DFT results

Formula	Symmetry	System	Method	Hole mobility at 600 K (AMSET) [cm²/Vs]	Hole drift mobility along the second-best axis at T = 600 K from AMSET [cm²/Vs]	Fraction of hole scattering due to polar phonons in the pure crystal at 600 K [%]	Intrinsic hole–polar-phonon scattering rate at 600 K [per ps]	Hole mobility at p = 10¹⁹ cm⁻³ and 600 K (AMSET) [cm²/Vs]	AMSET electrical conductivity at 600 K for a hole concentration of 10¹⁹ cm⁻³ [S/cm]
PbCu₂O₂	C2/c	temperature: 600, bands: hse06, carriers: holes, doping: 19	AMSET without the carriers' screening of phonons (r2SCAN's bands fitted to HSE06's, with spin-orbit coupling)	1	1	95	479.9	1	2
Cd₂AuGaTe₄	I4̄2m	temperature: 600, bands: hse06, carriers: holes, doping: 19	AMSET without the carriers' screening of phonons (r2SCAN's bands fitted to HSE06's, with spin-orbit coupling)	39	36	93	83.8	33	53